| Crystal | Space group | Method | Ratio of bulk to shear moduli (K/G) | Compressional wave velocity [km/s] | Speed of sound (transverse waves) [km/s] | Mean sound speed [km/s] | Debye temperature (ΘD) [K] | κL,min [W/mK] |
|---|---|---|---|---|---|---|---|---|
| BaSF | C2/m | r2SCAN | 2.05 | 4.15 | 2.25 | 2.51 | 264 | 0.60 |